Compound & Symmetry & Case & Theory & Median free path of the heat carriers [nm] & Median v_g of heat-carrying phonons [km s⁻¹] & κ-weighted median phonon relaxation time [ps] \\
\hline
double perovskite Gd2ZnTiO6 & - & evaluated at temperature T = 300 K & r²SCAN & 41 & 2.8 & 11 \\
CoZrSbO6 & P42nm, no. 102 & evaluated at temperature T = 300 K & r²SCAN+U & 34 & 3.6 & 9.1 \\
CaFeGaO4 & Cmcm, no. 63 & evaluated at temperature T = 300 K & r²SCAN+U & 37 & 3.5 & 9.6 \\
CsFe2S3 & Cmcm, no. 63 & evaluated at temperature T = 600 K & r²SCAN+rVV10 & 6.2 & 2.0 & 2.7 \\
CaLaMgAl2Si3O12(OH) & P21/m, no. 11 & evaluated at temperature T = 600 K & r²SCAN & 6.3 & 3.0 & 2.2 \\
Tb3ONSe2 & C2/m, no. 12 & evaluated at temperature T = 300 K & r²SCAN & 30 & 2.1 & 14 \\
SrBi2O6 & P-31m & at 300 K & r²SCAN & 40 & 2.2 & 16 \\
TiVO4 & Cm & at 300 K & r²SCAN+U & 31 & 3.9 & 6.6 \\
CeOs4B4 & P42/n, no. 86 & evaluated at temperature T = 300 K & r²SCAN & 71 & 2.4 & 30 \\
BaSi(BO3)2 & R-3, no. 148 & evaluated at temperature T = 600 K & r²SCAN & 3.5 & 3.4 & 1.1 \\
Sr7H12Cl2 & P-6, no. 174 & evaluated at temperature T = 300 K & r²SCAN & 25 & 2.2 & 13 \\
CsPd2F5 & Imma, no. 74 & evaluated at temperature T = 300 K & r²SCAN & 5.9 & 1.6 & 3.5 \\